Calculated properties

HfZr2Ti3N6 (No. 12) by DFT (PBEsol) => unit cell volume (24 atoms) 255.0 Å³, volume per atom 10.62 Å³
CuSc (No. 63) by PET-MAD-S 1.6 (machine-learned potential) => unit cell volume 142.0 Å³, number of atoms in the cell 8, volume per atom 17.74 Å³
Mn4Pt3Ni (P4/mmm) by MACE-MPA-0 (machine-learned potential) => cell volume (8 atoms) 115.4 Å³, volume per atom 14.43 Å³
ZnTe (F-43m) by DFT-LDA => volume of the conventional unit cell (8 atoms) 213.6 Å³
Nb3TiB2Sn2 (No. 156) by r2SCAN meta-GGA => cell volume (Z = 1) 130.1 Å³, volume per atom 16.27 Å³
AuN2 (No. 69) by r²SCAN+rVV10 => cell volume (Z = 4) 179.6 Å³, volume per atom 14.97 Å³
Ag8Si3GeS12 (No. 1) by DFT (PBEsol) => unit-cell volume 496.1 Å³, number of formula units Z 1
PtCuAl (No. 44) by r²SCAN+rVV10 => conventional cell volume 80.17 Å³, number of formula units Z 2
Pt3SiGe4 (R3m) by PET-OMAD-S (machine-learned potential) => volume of the conventional unit cell (hexagonal axes) 460.7 Å³, number of atoms in the cell 24
HfTe (No. 129) by r²SCAN+rVV10 => unit cell volume (4 atoms) 98.96 Å³
Sn3Ge5 (Amm2) by GFN1-xTB (tight binding) => unit cell volume 420.5 Å³, number of atoms in the cell 16
CsTlTiO3 (No. 11) by HSEsol => volume of the unit cell 235.2 Å³, number of atoms in the cell 12
Zn3SeTe2 (No. 21) by r2SCAN meta-GGA => unit cell volume 289.5 Å³, number of formula units Z 2
inverse spinel MgIn2S4 (No. 74) by BEEF-vdW => cell volume V (28 atoms) 645.4 Å³
Cs5P5Se12 (P-4) by RPBE => cell volume V (44 atoms) 1807 Å³
Sc2Ni4CdPb (P4/mmm) by r2SCAN meta-GGA => unit cell volume (Z = 1) 122.3 Å³
Ti2Nb (No. 139) by HSE03+SOC => unit-cell volume 104.0 Å³, number of formula units Z 2
Na2ZnS2 (Ibam) by HSE06+D3 => unit-cell volume (20 atoms) 394.4 Å³, volume per atom 19.72 Å³
BaRh2O4 (No. 166) by r2SCAN meta-GGA => unit-cell volume (hexagonal axes) 605.2 Å³, number of atoms in the cell 42, volume per atom 14.41 Å³
AuCuIn2Te4 (No. 82) by AM05+U => cell volume 501.8 Å³, number of formula units Z 2
Sn7Si (P3m1) by DFT (PBEsol) => unit-cell volume 262.8 Å³, number of atoms in the cell 8
GaScO3 (No. 161) by AM05 => unit cell volume (hexagonal axes) 321.7 Å³, number of atoms in the cell 30
NaH (Fm-3m) by r²SCAN+D3(BJ)-ATM => volume of the unit cell (8 atoms) 107.3 Å³
SrMgPdZn (No. 160) by BEEF-vdW => volume of the conventional unit cell (hexagonal axes) 303.8 Å³, number of atoms in the cell 12, volume per atom 25.32 Å³